According to r2SCAN with HSE06 band edges, the Se vacancy (VSe) in Ga$_{2}$Ag$_{2}$SeS$_{3}$ [No. 5] has a ZPL (h⁺ capture at q = -1) of 1.46 eV, a relaxation energy E$_{rel}$ (hole capture, initial charge -1) of 0.24 eV, a mean phonon energy of the q → q + 1 hole-capture transition with q = -1 of 27 meV, a lower limit on the Huang–Rhys factor for hole capture by a center of charge -1 of 9.1, a classical activation energy for non-radiative capture of a hole by the defect with charge -1 of 1.55 eV and a vertical emission energy for radiative hole capture by the -1 state of 1.22 eV.
According to r2SCAN+U, BaNpP$_{2}$O$_{8}$ [No. 15] has a Np spin moment magnitude (with SOC) of 2.54 μB.
At the r²SCAN level, the neutral Bi vacancy (VBi) in MnBi$_{2}$S$_{4}$ [No. 12] (4i site at (0.22, 0, 0.37), Bi-rich conditions) shows a formation energy E$_{f}$ of 2.3 eV.
At the r2SCAN+rVV10 level, RuAg$_{3}$Cl$_{6}$ [No. 10] (remark: the magnetic order is undecided) shows a maximum local magnetic moment of 0.69 μB, a magnetisation μ$_{0M}$ of 0.05 T, a magnitude of the spin polarisation of the Fermi-level density of states of 51 % and an energetic preference for ferromagnetism over the lowest-lying alternative ordering of 0.0 meV per magnetic atom.
At the r2SCAN+U level, TlSrPuBr6 [P-31c] shows a 4p orbital population per Br atom (occupied states) of 5.5 and an occupied Br 4p band centre relative to the VBM of -1.95 eV.
At the r²SCAN level, LaSeO$_{4}$F [No. 12] (remark: without LO-TO splitting) shows a highest phonon wavenumber at q = 0 (without LO–TO splitting) of 931 cm^-1.
At the r2SCAN+rVV10 level, tetragonal AuBr$_{3}$Cs perovskite [I4/mmm] shows a modulus of rigidity (G) of 9 GPa and a modulus of elasticity of 23 GPa.
At the r²SCAN level, Te$_{2}$O$_{5}$ [No. 4] shows a modulus of rigidity (G) of 44.8 GPa and a modulus of elasticity of 105 GPa.
At the r²SCAN level, MoCrTa$_{4}$Ti$_{4}$ [No. 2] ((001) plane strained biaxially by -3.6%, remaining dimensions unchanged) shows a density of states within about 0.2 eV of the Fermi energy of 1.113 states/eV per atom, an energy difference ΔE with respect to the unstrained lattice of 54.95 meV per atom and a mean in-plane stress σ$_{∥}$ (positive = tensile) of -15.80 GPa.
According to r²SCAN, NpSc$_{2}$PdO$_{8}$ [No. 65] has a distance between the nearest palladium and oxygen atoms of 1.99 Å, a distance between the nearest neptunium and oxygen atoms of 2.02 Å and a distance between the nearest scandium and oxygen atoms of 2.02 Å.
According to r²SCAN, Sr8NiAu2 [C2/m] has a principal component of the electric field gradient at the nickel site of -1.64 ×10²¹ V/m², a Ni quadrupolar coupling magnitude of 6.44 MHz and a highest-frequency Ni NQR line of 3.28 MHz.
At the r2SCAN with HSE06 band edges level, antisite In on the Ag sublattice (InAg) in AlInAg$_{2}$O$_{4}$ [No. 164] (in equilibrium with the host's decomposition products) (remark: further charges may be stable) shows a formation energy at the VBM for charge state +2 of 1.06 eV, a formation energy at the VBM for charge state +1 of 2.01 eV and a formation energy at the VBM for charge state 0 of 3.35 eV.
According to HSE, Al2SbAs [P-4m2] has a calculated minimum direct energy gap of 1.33 eV and a calculated SOC-corrected band gap of 1.14 eV.
According to r²SCAN, Ag2CdTiTe4 [I-42m] has a ΔE$_{f}$ of -0.4 eV atom⁻¹.
At the HSE06 + SOC level, holes in TiNbSbO6 [P-1] shows a thermoelectric power at 600 K and a carrier density of 1e+18 cm⁻³ of 657 uV/K, a thermoelectric power at 600 K and a carrier density of 1e+19 cm⁻³ of 459 uV/K, a thermoelectric power at 600 K and a carrier density of 1e+20 cm⁻³ of 264 uV/K and a thermoelectric power at 600 K and a carrier density of 1e+21 cm⁻³ of 91 uV/K.
At the r2SCAN+rVV10 level, electron self-trapping in ScSr$_{3}$P$_{3}$ [No. 14] shows a self-trapping energy of 0.07 eV, a depth of the level below the bottom of the conduction band of 0.24 eV and a distortion energy E$_{dist}$ of 0.17 eV.